First-principles data

1. K2Co(SeO4)2·6H2O [P21/c]: r²SCAN+U unit cell volume 687.0 Å³, number of atoms in the cell 62, volume per atom 11.08 Å³
2. VNi₁₅In₄ [P4/mmm]: r2SCAN meta-GGA volume of the unit cell (20 atoms) 245.0 Å³